DFT results

Within DFT (PBE), MnCo$_{2}$RhP$_{2}$ (#31) is found to have a ρ of 8.00 g cm⁻³, an energy relative to the most stable decomposition products of 28 meV per atom, an atomization energy per atom of 5.06 eV per atom and a DOS at the Fermi level of 0.58 per eV per atom.
Fe(CN)$_{2}$ (#136) was studied in r2SCAN meta-GGA, where its ρ equals 3.07 g cm⁻³, its energy relative to the most stable decomposition products equals 457 meV per atom and its atomization energy per atom equals 5.50 eV per atom. Measurements on Fe(CN)2 (amorphous) find a density of 1.601 g/cm³ (298 K).
KLaGeSe$_{4}$ (#4) was studied in r²SCAN+rVV10, where its ρ equals 4.57 g cm⁻³, its energy relative to the most stable decomposition products equals -28 meV per atom and its atomization energy per atom equals 4.24 eV per atom.
Mo3Te2O15 (Cc) was studied in r2SCAN meta-GGA, where its ρ equals 5.31 g cm⁻³, its energy relative to the most stable decomposition products equals 25 meV per atom and its atomization energy per atom equals 4.79 eV per atom.
Within r²SCAN+U, CrMoF$_{5}$ (#2) is found to have a ρ of 3.92 g cm⁻³ and an energy relative to the most stable decomposition products of 173 meV per atom.
HfPtSi (#216) ((001) plane strained biaxially by +2.4%) was studied in DFT (PBEsol), where its ρ equals 11.85 g cm⁻³, its average nearest-neighbor distance equals 2.635 Å, its shortest Hf–neighbor distance in the first coordination shell equals 2.635 Å, its distance from hafnium to the furthest atom in its first coordination sphere equals 2.635 Å and its relative change in the (001) interplanar spacing equals -2.549 %.
AsClF6 (P1) was studied in r²SCAN+D4, where its ρ equals 2.90 g cm⁻³.
tantalum monohydride (#180) was studied in r2SCAN meta-GGA, where its ρ equals 14.63 g cm⁻³, its atomization energy per atom equals 5.11 eV per atom and its DOS at the Fermi level equals 0.226 per eV per atom. Experimentally, TaH (phase not stated) has a density of 15.1 g/cm³ (given as specific gravity).
Within r²SCAN+rVV10, Rb$_{3}$Cu$_{3}$P$_{2}$ (#166) is found to have a ρ of 4.23 g cm⁻³, an energy relative to the most stable decomposition products of -28 meV per atom and an atomization energy per atom of 3.12 eV per atom.
Rb9Rh2O9 (C2/m) was studied in r2SCAN meta-GGA, where its ρ equals 4.40 g cm⁻³, its energy relative to the most stable decomposition products equals 44 meV per atom and its atomization energy per atom equals 3.37 eV per atom.
TaMoReB$_{6}$ (#156) (NM calculation) was studied in r2SCAN meta-GGA, where its ρ equals 10.46 g cm⁻³, its atomization energy per atom equals 6.98 eV per atom and its DOS at the Fermi level equals 0.26 per eV per atom.
Within r2SCAN meta-GGA, LaThAl2 (Amm2) (no spin) is found to have a ρ of 6.26 g cm⁻³, an atomization energy per atom of 4.61 eV per atom and a DOS at the Fermi level of 1.101 per eV per atom.